Calculations on Pt<sub>5</sub>Pd<sub>2</sub>V (Pbam) with r2SCAN meta-GGA yield a V/N of 14.9 Å^3/atom.